| compound | space group | theory | result |
|---|---|---|---|
| LiVMoO4Cl | P21/m | r²SCAN+U | magnitude of e²qQ/h at the V site 7.13 MHz; maximum vanadium nuclear quadrupole resonance (NQR) frequency 1.53 MHz; Vzz at the Mo nucleus 2.34 ×10²¹ V/m²; EFG asymmetry (Mo) 0.26; magnitude of e²qQ/h at the Mo site 1.24 MHz; maximum molybdenum nuclear quadrupole resonance (NQR) frequency 0.368 MHz |
| Hf4Sn2CN | P-3m1 | r2SCAN meta-GGA | magnitude of e²qQ/h at the N site 0.176 MHz; maximum nitrogen nuclear quadrupole resonance (NQR) frequency 0.132 MHz |
| KScGeTe3 | P21/m | r²SCAN+rVV10 | magnitude of e²qQ/h at the Sc site 3.97 MHz; maximum scandium nuclear quadrupole resonance (NQR) frequency 0.820 MHz; Vzz at the Ge nucleus -5.54 ×10²¹ V/m²; EFG asymmetry (Ge) 0.48; magnitude of e²qQ/h at the Ge site 26.3 MHz; maximum germanium nuclear quadrupole resonance (NQR) frequency 4.29 MHz |
| NiCo8S8 pentlandite | - | r2SCAN meta-GGA | magnitude of e²qQ/h at the Co site 31.0 MHz; maximum cobalt nuclear quadrupole resonance (NQR) frequency 6.62 MHz |